First-principles data

r2SCAN meta-GGA run on orthorhombic AuZnAl (space group No. 70) finished: mean Bader basin volume (Au) = 31.2 Å³, mean Bader basin volume (Zn) = 14.9 Å³, mean Bader basin volume (Al) = 8.3 Å³
r2SCAN+rVV10 run on tetragonal Ba2Au3ZnSb4 (space group No. 115) finished: mean Bader basin volume (Ba) = 27.1 Å³, mean Bader basin volume (Au) = 26.4 Å³, mean Bader basin volume (Zn) = 18.1 Å³, mean Bader basin volume (Sb) = 27.9 Å³